DFT results

| Compound | Symmetry | Method | Film's extinction coefficient k at 248 nm | Film's refractive index n at 248 nm |
|---|---|---|---|---|
| La5Zn2O2 | #46 | r²SCAN+rVV10, with independent particles | 1.36 | 1.45 |
| AgBi8Cu7O8Se2S6 | Pm | r²SCAN+rVV10 with the gap of HSE06, with independent particles | 1.61 | 2.82 |